{"compound": "trigonal AlZnKN₂", "space_group": "P3m1, #156", "method": "DFT-r2SCAN", "density ρ [g cm⁻³]": 3.92, "E_compound − E_competing phases [meV per atom]": 135, "atomisation energy per atom [eV/atom]": 3.70}
{"compound": "tetragonal Rh₅MnTi₂B₂", "space_group": "P4/mbm, #127", "method": "DFT-r2SCAN", "density ρ [g cm⁻³]": 8.99, "E_compound − E_competing phases [meV per atom]": 47, "atomisation energy per atom [eV/atom]": 5.92, "total density of states (TDOS) at EF [per eV per atom]": 0.34}
{"compound": "orthorhombic Cr₅O₆", "space_group": "Cmmm, #65", "method": "r2SCAN+U", "density ρ [g cm⁻³]": 5.06, "E_compound − E_competing phases [meV per atom]": 166, "total density of states (TDOS) at EF [per eV per atom]": 0.08}
{"compound": "monoclinic Ga₄Yb", "space_group": "C2/m, #12", "method": "DFT-r2SCAN", "density ρ [g cm⁻³]": 7.76, "E_compound − E_competing phases [meV per atom]": -7, "atomisation energy per atom [eV/atom]": 3.10, "total density of states (TDOS) at EF [per eV per atom]": 0.24}
{"compound": "CaFe2P2", "space_group": "I4/mmm", "method": "DFT-r2SCAN", "density ρ [g cm⁻³]": 4.43, "E_compound − E_competing phases [meV per atom]": -48, "atomisation energy per atom [eV/atom]": 4.39, "total density of states (TDOS) at EF [per eV per atom]": 0.11}
{"compound": "CdGeI", "space_group": "P-3m1", "method": "r2SCAN+D4", "density ρ [g cm⁻³]": 5.45, "E_compound − E_competing phases [meV per atom]": 61}
{"compound": "monoclinic ZrNI", "space_group": "P2₁/c, #14", "method": "r2SCAN+rVV10", "density ρ [g cm⁻³]": 5.27, "atomisation energy per atom [eV/atom]": 5.74, "experiment": "ZrNI (FeOCl type, Pmmn): density 5.31 g/cm³ (X-ray density, X-ray powder diffraction)"}
{"compound": "tetragonal VCuBr₄", "space_group": "P4̄2c, #112", "method": "DFT-r2SCAN", "density ρ [g cm⁻³]": 3.73, "E_compound − E_competing phases [meV per atom]": 57, "atomisation energy per atom [eV/atom]": 3.16}
{"compound": "rhombohedral Mo₃Mn₄O₁₃", "space_group": "R3, #146", "method": "r2SCAN+U", "density ρ [g cm⁻³]": 2.05, "E_compound − E_competing phases [meV per atom]": 146}
{"compound": "hexagonal Pt₃BaK₂P₃", "space_group": "P6̄m2, #187", "method": "DFT-r2SCAN", "density ρ [g cm⁻³]": 6.86, "E_compound − E_competing phases [meV per atom]": 140, "atomisation energy per atom [eV/atom]": 4.23, "total density of states (TDOS) at EF [per eV per atom]": 0.75}
{"compound": "tetragonal Al₄IrRh₃", "space_group": "P4/mmm, #123", "method": "DFT-r2SCAN", "density ρ [g cm⁻³]": 9.54, "E_compound − E_competing phases [meV per atom]": 0, "atomisation energy per atom [eV/atom]": 5.86, "total density of states (TDOS) at EF [per eV per atom]": 0.22}
{"compound": "tetragonal Sn₂AuCs₂", "space_group": "I4̄, #82", "method": "DFT-PBE", "density ρ [g cm⁻³]": 5.01, "atomisation energy per atom [eV/atom]": 2.46}
{"compound": "orthorhombic Bi₂PtCs₂", "space_group": "Cmcm, #63", "system": "nonmagnetic calculation", "method": "r2SCAN+rVV10", "density ρ [g cm⁻³]": 7.35, "atomisation energy per atom [eV/atom]": 3.04}
{"compound": "rhombohedral GeAs", "space_group": "R3m, #160", "method": "optB86b-vdW", "density ρ [g cm⁻³]": 5.07, "E_compound − E_competing phases [meV per atom]": 27, "total density of states (TDOS) at EF [per eV per atom]": 0.07, "experiment": "GeAs (tetragonal high-pressure phase (distorted NaCl), quenched, I4mm): density 6.1 g/cm³ (X-ray density)"}
{"compound": "tetragonal Ir₃Zr₇", "space_group": "P4/mbm, #127", "method": "DFT-r2SCAN", "density ρ [g cm⁻³]": 9.64, "atomisation energy per atom [eV/atom]": 6.75, "total density of states (TDOS) at EF [per eV per atom]": 0.672}
{"compound": "Sc5Ga3", "space_group": "I4/mcm", "system": "no spin", "method": "DFT-r2SCAN", "density ρ [g cm⁻³]": 4.45, "atomisation energy per atom [eV/atom]": 4.18, "total density of states (TDOS) at EF [per eV per atom]": 0.68}
{"compound": "tetragonal VMn₆O₈", "space_group": "P4̄2m, #111", "method": "r2SCAN+U", "density ρ [g cm⁻³]": 4.08}
{"compound": "monoclinic CoO₃H₃", "space_group": "Cm, #8", "method": "r2SCAN+U+rVV10", "density ρ [g cm⁻³]": 3.83, "E_compound − E_competing phases [meV per atom]": 2, "experiment": "CoO3H3 (phase not stated): density 4.46 g/cm³"}
{"compound": "monoclinic Na₃BO₃", "space_group": "P2₁/c, #14", "method": "DFT-r2SCAN", "density ρ [g cm⁻³]": 2.54, "E_compound − E_competing phases [meV per atom]": -73, "atomisation energy per atom [eV/atom]": 4.70}
{"compound": "rhombohedral ordered Mg₀.₅Cd₀.₅S", "space_group": "R3m, #160", "method": "DFT-PBEsol", "density ρ [g cm⁻³]": 3.527, "⟨dNN⟩ [angstrom]": 2.465, "a [angstrom]": 4.065, "c lattice constant [angstrom]": 19.82, "average S-site bond length (4 nearest neighbors) [angstrom]": 2.486}
{"compound": "rhombohedral HfUO₄", "space_group": "R3̄m, #166", "method": "r2SCAN+U", "density ρ [g cm⁻³]": 10.86, "E_compound − E_competing phases [meV per atom]": 104}
{"compound": "Ca2NiF7", "space_group": "C2/m", "method": "r2SCAN+U", "density ρ [g cm⁻³]": 3.29}
{"compound": "rhombohedral MnNiAc₂O₆", "space_group": "R3̄, #148", "method": "DFT-r2SCAN", "density ρ [g cm⁻³]": 9.15, "E_compound − E_competing phases [meV per atom]": -46, "atomisation energy per atom [eV/atom]": 6.04}
{"compound": "tetragonal Os₅Ta₃B₂", "space_group": "P4/mbm, #127", "method": "DFT-PBE", "density ρ [g cm⁻³]": 18.32, "atomisation energy per atom [eV/atom]": 8.31, "total density of states (TDOS) at EF [per eV per atom]": 0.20}